Computed values

| formula | space group | case | theory | surface energy per unit area [J/m^2] |
|---|---|---|---|---|
| Ra$_{4}$CoO$_{6}$ | No. 167 | (01$\bar{1}$2)-oriented surface, NSP calculation | r2SCAN+rVV10 | 0.88 |